Task: estimate the r2SCAN+rVV10 result for Cs2ZrH4F2 (I4/mmm).
Answer: net magnetic moment 0.00 μB per formula unit

Task: estimate the r²SCAN result for SnV₅ (Cmmm).
Answer: magnetic moment per formula unit 0.00 μB

Task: estimate the r²SCAN result for Co₅Mn₃TaHfSb₅ (Imm2) (remark: the magnetic order is undecided).
Answer: net moment 10.00 μB/formula unit

Task: estimate the PBE result for CoAs (Pnma).
Answer: magnetic moment per formula unit 0.3 μB

Task: estimate the r²SCAN result for BaPbB₂O₆ (R-3).
Answer: net moment per formula unit 0.00 μB

Task: estimate the r²SCAN result for Ni₅SiTe₂ (I4/mmm).
Answer: total magnetic moment per formula unit 0.00 μB

Task: estimate the r2SCAN+rVV10 result for TiCu₂BaS₄ (P3₁21).
Answer: magnetic moment 0.00 μB/formula unit

Task: estimate the r²SCAN result for Ga₃Fe₂Ba (Cmcm).
Answer: magnetic moment 0.00 μB per formula unit

Task: estimate the r²SCAN result for Cr₃Cs₂H₁₀ (C2/m) (remark: the magnetic order is undecided).
Answer: total magnetic moment per formula unit 4.00 μB

Task: estimate the r²SCAN result for Mn₃MoSm₂Ge₄ (Pm) (remark: 4f moments left out; the magnetic order is undecided).
Answer: magnetic moment 0.00 μB/formula unit

Q: What does r²SCAN give for InCo₂Ti₃ (P4/mmm)?
A: The net moment is 0.00 μB/formula unit.

Q: What does r²SCAN give for ScSr₂HO₃ (I4mm)?
A: The total magnetic moment per formula unit is 0.00 μB.

Q: What does PBE give for CoPtRu₂Si₄ (Pm)?
A: The total magnetic moment is 0.34 μB/formula unit.

Task: estimate the r2SCANh result for CdHg₂Te₂Se (P3m1).
Answer: net magnetic moment 0.00 μB per formula unit

Q: What does r²SCAN give for BiTlO₂ (C2/c)?
A: The total spin moment per formula unit is 0.00 μB.

Task: estimate the HSE06 result for NaNb3O8 (Ia-3).
Answer: magnetic moment 0.00 μB/formula unit